DFT results

r²SCAN predicts that ordered Mg₀.₈Cd₀.₂S in P3m1 has an electron polaron coupling constant α of 1.20, an electron polaron stabilization energy of 59 meV and a mean polar LO phonon energy of 48 meV.